Simulation summary

DFT-r2SCAN gives LiAgSe (space group Fddd) an energy above the hull (EAH) of 25 meV atom⁻¹, a cohesive energy (E_coh) of 3.08 eV atom⁻¹ and a ρ_calc of 5.00 g/cm^3.
r2SCAN+rVV10 gives Cs2LiAlBr6 (space group Fm-3m) an energy above the hull (EAH) of 31 meV atom⁻¹, a cohesive energy (E_coh) of 3.29 eV atom⁻¹ and a ρ_calc of 4.37 g/cm^3.